Task: estimate the r²SCAN result for NdAgTi2O6 [Cmcm].
Answer: volume of the conventional unit cell (Z = 4) 458.4 Å³